Simulation summary

| crystal | symmetry | system | method | remark | result |
|---|---|---|---|---|---|
| hexagonal CdCsP | No. 194 | - | vdW-DF3-opt1 | - | lowest ω_opt(Γ) (< 0 if imaginary) 43.79 1/cm |
| tetragonal TlLi2Cl5 | No. 107 | - | GGA-PBEsol | - | lowest ω_opt(Γ) (< 0 if imaginary) -32.60 1/cm; photon energy at which the absorption coefficient reaches 10 μm⁻¹ 2.970 eV; reflectance R at λ = 589 nm 8.651 %; n(589 nm) 1.833; optical constant k at λ = 589 nm 0.001; n(193 nm) 1.833 |
| tetragonal Y2SiTe | No. 123 | - | PET-OMAD-S (machine-learned potential) | - | lowest ω_opt(Γ) (< 0 if imaginary) 67.55 1/cm |
| tetragonal MgZr2 | No. 139 | - | PET-OMAD-S (machine-learned potential) | - | lowest ω_opt(Γ) (< 0 if imaginary) 121.2 1/cm |
| tetragonal Cu8Ru | No. 139 | - | GFN1-xTB (tight binding) | - | lowest ω_opt(Γ) (< 0 if imaginary) 76.22 1/cm |
| triclinic Sn5Ge3 | No. 1 | - | MACE-MPA-0 (machine-learned potential) | - | lowest ω_opt(Γ) (< 0 if imaginary) 40.30 1/cm |
| tetragonal BiMn2 | No. 129 | - | HSE | not the ground state; doubtful | lowest ω_opt(Γ) (< 0 if imaginary) 46.30 1/cm |
| monoclinic CuW2Ta2 | No. 12 | - | HSE | - | lowest ω_opt(Γ) (< 0 if imaginary) 72.42 1/cm |
| trigonal Sn2ZrS2Se4 | No. 156 | uniaxial [0001] strain of +1.2% | MACE-MPA-0+D3(BJ) (machine-learned potential) | - | lowest ω_opt(Γ) (< 0 if imaginary) 17.19 1/cm |
| rhombohedral SnAg4 | No. 166 | - | r²SCAN | - | lowest ω_opt(Γ) (< 0 if imaginary) 29.00 1/cm |
| rhombohedral SnNa2TeO6 | No. 146 | +2% strain along the [0001] axis, no transverse cell relaxation | r²SCAN | - | lowest ω_opt(Γ) (< 0 if imaginary) 142.3 1/cm; orientationally averaged electronic relative permittivity ε_r,∞ 3.066; zero-frequency electronic refractive index (directional average) 1.751; birefringence (n_e − n_o) -0.198 |
| trigonal ZnCdSeTe | No. 156 | -1.5% (0001) biaxial strain | Stillinger-Weber (force field) | - | lowest ω_opt(Γ) (< 0 if imaginary) 40.36 1/cm |
| C11b PdTi2 | - | - | HSE | - | lowest ω_opt(Γ) (< 0 if imaginary) 149.4 1/cm |
| trigonal In2SbAs | No. 156 | - | r²SCAN | - | lowest ω_opt(Γ) (< 0 if imaginary) 35.65 1/cm; average κ_L at room temperature 11.72 W/m·K; κ_lat ⊥ c at room temperature 12.16 W/m·K; lattice thermal conductivity in the c direction at room temperature 10.83 W/m·K; isotopically pure lattice thermal conductivity κ_pure at room temperature, averaged over x, y and z 11.76 W/m·K |
| tetragonal LiHfSc2 | No. 123 | - | MACE-MPA-0 (machine-learned potential) | - | lowest ω_opt(Γ) (< 0 if imaginary) 120.9 1/cm |
| tetragonal Au3K2Cs | No. 123 | - | r²SCAN | - | lowest ω_opt(Γ) (< 0 if imaginary) 26.00 1/cm |
| Ca2RhAgGa | Imm2 | on the lattice of Ca2RhCuGa | GGA-PBEsol | - | lowest ω_opt(Γ) (< 0 if imaginary) 84.54 1/cm |
| L12 Cu3Pt | - | +2.4% (001) biaxial strain | MEAM (force field) | - | lowest ω_opt(Γ) (< 0 if imaginary) 96.45 1/cm |
| hexagonal Co6HfSi6 | No. 191 | - | GGA-PBEsol | - | lowest ω_opt(Γ) (< 0 if imaginary) -114.8 1/cm |
| In2GaAlP4 | Pm | -2% uniaxial strain along [010] | HSE | - | lowest ω_opt(Γ) (< 0 if imaginary) 57.20 1/cm |
| orthorhombic Ta2ZrC3 | No. 71 | - | HSE | - | lowest ω_opt(Γ) (< 0 if imaginary) 125.5 1/cm |
| tetragonal HgCd4Te5 | No. 82 | - | GGA-PBEsol | - | lowest ω_opt(Γ) (< 0 if imaginary) 32.30 1/cm; average κ_L at room temperature 2.312 W/m·K; κ_lat ⊥ c at room temperature 2.356 W/m·K; lattice thermal conductivity in the c direction at room temperature 2.225 W/m·K; isotopically pure lattice thermal conductivity κ_pure at room temperature, averaged over x, y and z 2.325 W/m·K |
| tetragonal AgHI2 | No. 140 | - | r2SCAN+D4 | - | lowest ω_opt(Γ) (< 0 if imaginary) -50.86 1/cm; orientationally averaged electronic relative permittivity ε_r,∞ 6.064; zero-frequency electronic refractive index (directional average) 2.462 |
| tetragonal AlLiS2 | No. 115 | - | GGA-PBEsol | - | lowest ω_opt(Γ) (< 0 if imaginary) 134.4 1/cm; average κ_L at room temperature 29.85 W/m·K; κ_lat ⊥ c at room temperature 37.56 W/m·K; lattice thermal conductivity in the c direction at room temperature 14.42 W/m·K; isotopically pure lattice thermal conductivity κ_pure at room temperature, averaged over x, y and z 30.52 W/m·K; orientationally averaged electronic relative permittivity ε_r,∞ 4.403 |